Simulation summary

With r2SCAN meta-GGA, we obtain for a random alloy of Lu2TiSnO7 [Fd-3m] a mean nearest neighbour distances (Ti–O) of 1.95 Å and a mean nearest neighbour distances (Sn–O) of 2.04 Å. Calculations on SrLa5Mg6 [Immm] with r2SCAN meta-GGA yield a spin polarisation at Fermi level of -4 %. Calculations on p-type carriers in cubic Y2O3 with r2SCAN + spin-orbit coupling yield a Seebeck coefficient at 600 K (doping 1e+18 per cm³) of 810 μV/K, a Seebeck coefficient at 600 K (doping 1e+19 per cm³) of 612 μV/K, a Seebeck coefficient at 600 K (doping 1e+20 per cm³) of 413 μV/K and a Seebeck coefficient at 600 K (doping 1e+21 per cm³) of 214 μV/K. Calculations on monoclinic indium aluminum selenide (InAlSe3) [C2/m] (at 3 GPa) with rVV10 (remark: without LO-TO splitting) yield a top optical phonon of 378 cm⁻¹. With HSE06 hybrid DFT, we obtain for tetragonal francium nickel hydride (Fr2NiH4) [I4/mmm] (on the lattice of Fr2PtH4) (remark: doubtful) a hole mass (harmonic mean over directions) of 8.778 m_e. Calculations on the (100) B2 TmTl surface (outermost layer half a layer of Tm, subsurface Tl) with r2SCAN meta-GGA yield a work function of 2.93 eV. With r2SCAN meta-GGA, we obtain for tetragonal zirconium arsenide (Zr2As) [P4/nmm] a lowest optical phonon at the zone centre (negative if imaginary) of 82.20 cm⁻¹. With r2SCAN meta-GGA, we obtain for tetragonal yttrium ruthenium silicide (YRu2Si2) [I4/mmm] a plasma energy of 4.7 eV, a root mean square Fermi speed of 0.58 ×10⁶ m/s, a coupling weighted logarithmic mean phonon energy of 21 meV, a coupling weighted root mean square phonon energy of 27 meV, a lambda times mean square phonon energy of 210 meV² and a phonon energy below which half of lambda lies of 18 meV. Calculations on orthorhombic Ti3VGa2 intermetallic [Cmmm] with r2SCAN meta-GGA yield a permittivity at 633 nm (ε1) of 3.7 and a permittivity at 633 nm (ε2) of 23. Calculations on monoclinic nickel rhodium arsenide (Ni3RhAs8) [P2/m] with r2SCAN meta-GGA yield a volume of 16.6 Å³ per atom. With r2SCAN meta-GGA, we obtain for SrIrNiZn [R3m] a volume of 20.2 Å³ per atom. With r2SCAN meta-GGA, we obtain for the (110) kesterite Ag2ZnSiSe4 surface a surface energy of 0.46 J/m². With r2SCAN+rVV10, we obtain for monoclinic thallium manganese neptunium selenide (Tl3Mn2NpSe6) [C2/m] a nearest neighbours (Mn–Se) of 2.67 Å, a nearest neighbours (Np–Se) of 2.81 Å and a nearest neighbours (Tl–Se) of 3.19 Å. With HSE06 hybrid DFT, we obtain for AgFeMo2O8 [C2/c] a computed band gap of 2.90 eV. Calculations on tetragonal lead molybdenum oxide (PbMoO4) [I4_1/amd] (on the lattice of BaMoO4) with DD-PBE0 yield a computed smallest direct gap of 5.397 eV. Calculations on tetragonal In9Ga2Bi intermetallic [P4/mmm] with r2SCAN meta-GGA yield a volume of 25.6 Å³ per atom. Calculations on triclinic niobium selenide (Nb2Se9) [P-1] with r2SCAN and r2SCAN+rVV10 yield a static permittivity of 12.7. With r2SCAN meta-GGA, we obtain for C49 TiSi2 a net moment of 0.00 μB per atom. With r2SCAN+rVV10, we obtain for tetragonal InAlBi2 intermetallic [I-42d] a density of 6.70 g/cm³, an energy above competing phases of 13 meV/atom, a cohesive energy of 2.88 eV/atom and a states at Fermi level of 0.00 per eV per atom. Calculations on orthorhombic LaPd5In2 intermetallic [Immm] with r2SCAN meta-GGA yield an elastic constant (C44) of 27.4 GPa, an elastic constant (C55) of 1.2 GPa and an elastic constant (C66) of 27.9 GPa. With r2SCAN meta-GGA, we obtain for monoclinic strontium calcium lanthanum oxide (Sr2CaLaO4) [P2/m] an interband ε2 (0.5 eV) of 0.12, an interband ε2 (0.75 eV) of 1.7, an interband ε2 (1 eV) of 0.67, an interband ε2 (1.25 eV) of 0.41, an interband ε2 (1.5 eV) of 0.57 and an interband ε2 (2 eV) of 0.32. Calculations on tetragonal mercury beryllium telluride (HgBeTe2) [I-42d] with r2SCAN+rVV10 yield an electrons per atom (filled shells, Hg 5d) of 10, a band centre from the valence band top (filled shells, Hg 5d) of -6.95 eV, an electrons per atom (filled shells, Te 5s) of 1.6, a band centre from the valence band top (filled shells, Te 5s) of -11.34 eV, an electrons per atom (filled shells, Te 5p) of 4.5 and a band centre from the valence band top (filled shells, Te 5p) of -2.61 eV. Calculations on HoFe5P3 [Pnma] with r2SCAN meta-GGA yield a mean Bader charge (Ho) of 1.60 e, a mean Bader charge (Fe) of 0.41 e and a mean Bader charge (P) of -1.22 e. With DD-PBE0, we obtain for tetragonal K2MgGeS4 [I-42m] a computed smallest direct gap of 4.892 eV.